* Ga5As4Sb (I-4m2, no. 119): r²SCAN unit-cell volume 478.2 Å³, number of atoms in the cell 20
* AcSCl (F-43m, no. 216): r2SCAN+rVV10 cell volume (12 atoms) 346.8 Å³
* Ni2OSe (R-3m, no. 166): PET-OMat-S (machine-learned potential) volume of the unit cell (hexagonal axes, 12 atoms) 162.3 Å³, volume per atom 13.52 Å³
* rutile (titanium dioxide): HSEsol volume of the conventional unit cell 60.54 Å³, number of formula units Z 2, volume per atom 10.09 Å³
* Ca2ScWO6 (C2/m): SevenNet-l3i5 (machine-learned potential) volume of the conventional unit cell (20 atoms) 253.3 Å³
* cobalt zinc carbide (Co3ZnC) (Pm-3m, no. 221): SevenNet-0 (machine-learned potential) unit cell volume (5 atoms) 52.28 Å³, volume per atom 10.46 Å³
* CaGa2Se4 (I-4): r2SCAN+rVV10 unit-cell volume 362.2 Å³, number of formula units Z 2
* potassium silver cobalt fluoride (K2AgCoF6) (C2/m, no. 12): r2SCAN+U unit-cell volume 300.6 Å³, number of formula units Z 2
* U2Cu4As5 (I4/mmm): PBEsol volume of the conventional unit cell 369.4 Å³, number of formula units Z 2, volume per atom 16.79 Å³
* CdZnBa2O2S2 (Cm, no. 8): SevenNet-0+D3(BJ) (machine-learned potential) unit-cell volume 730.3 Å³, number of formula units Z 4, volume per atom 22.82 Å³
* ZnZrTe3 (P21/m): r2SCAN+rVV10 unit cell volume (10 atoms) 302.4 Å³, volume per atom 30.24 Å³
* Na2MgTiTe4 (P2/m): HISS volume of the conventional unit cell (Z = 1) 222.6 Å³, volume per atom 27.82 Å³
* Sc3Ru3BP2 (P-62m): PET-OMat-S (machine-learned potential) cell volume 127.7 Å³, number of formula units Z 1
* intermetallic Sr6AuZn (I4/mmm, no. 139): r²SCAN volume of the unit cell (Z = 2) 655.7 Å³, volume per atom 40.98 Å³
* Ga2Al2NPAs2 (C2, no. 5): PBEsol volume of the conventional unit cell (16 atoms) 296.5 Å³, volume per atom 18.53 Å³
* cubic potassium borohydride (F-43m, no. 216): r²SCAN unit-cell volume (24 atoms) 288.3 Å³